DFT results

* Mg5Ag4Bi (No. 123): r²SCAN, with independent particles Im(ñ) of the film at 193 nm 1.54, real part of the film's complex refractive index at 193 nm 0.64
* Rh2InAs (No. 14): r²SCAN+rVV10, with independent particles Im(ñ) of the film at 193 nm 2.20, real part of the film's complex refractive index at 193 nm 1.69